Q: What does r2SCAN give for monoclinic Sr2SnO8H8 (P21/c, #14)?
A: The computed SOC-corrected minimum direct gap is 4.64 eV.

Q: What does r2SCAN+rVV10 give for monoclinic AgCs4IBr2 (P2/m, #10)?
A: The computed SOC-corrected minimum direct gap is 2.39 eV.

Q: What does r2SCAN+rVV10 give for monoclinic Sn2SbCl7 (C2/c, #15)?
A: The computed SOC-corrected minimum direct gap is 3.27 eV.

Task: estimate the r2SCAN+rVV10 result for monoclinic VRaRbS4 (P21/m, #11).
Answer: computed SOC-corrected minimum direct gap 1.90 eV